DFT results

Task: estimate the r²SCAN+rVV10 result for a SiO2(001) [P41212]/bcc W(100) junction (remark: an idealized interface; this method failed its lab check).
Answer: relaxed-ion inverse interface capacitance -2.3 m²/F and ΔEOT in the static (relaxed-ion) limit -0.8 Å

Q: What does r²SCAN+rVV10 give for a cubic La2O3(110)/Mo(110) junction (remark: an idealized interface; this method failed its lab check)?
A: The relaxed-ion inverse interface capacitance is -0.5 m²/F and the ΔEOT in the static (relaxed-ion) limit is -0.2 Å.